r2SCAN gives ZrMn₃Rh₄ (Im3̄m, No. 229) an imaginary dielectric function ε_2 (interband only) at 3 eV of 15 and an imaginary dielectric function ε_2 (interband only) at 5 eV of 12.
r2SCAN predicts that Ni8Sb (I4/mmm) has an imaginary dielectric function ε_2 (interband only) at 0.5 eV of 89, an imaginary dielectric function ε_2 (interband only) at 0.75 eV of 52, an imaginary dielectric function ε_2 (interband only) at 1 eV of 40, an imaginary dielectric function ε_2 (interband only) at 1.25 eV of 34, an imaginary dielectric function ε_2 (interband only) at 1.5 eV of 31 and an imaginary dielectric function ε_2 (interband only) at 2 eV of 19.